Simulation summary

- tetragonal MgHf2Nb intermetallic (space group No. 123): DFT-r2SCAN unit cell volume (Z = 1) 84.32 Å³